DFT results

hexagonal MoTe₂ (0001) covered by trigonal BaZnO₂ (0001) by r²SCAN+rVV10 with HSE06 band edges => Ev(film) - Ev(substrate) -0.324 eV, Ec(film) - Ec(substrate) 2.45 eV
Sr3MnNb2O9 (P-3m1) by r²SCAN+U => largest magnetic moment from the spin density integrated over an atomic sphere 4.14 Bohr magnetons
Ni₂SnSb (P6̄m2, #187) by r2SCAN => average QTAIM charge of Ni -0.32 e, average QTAIM charge of Sn 0.49 e, average QTAIM charge of Sb 0.15 e
Nb₂P₃ (P6̄m2, #187) by mBEEF => computed band gap 0.0 eV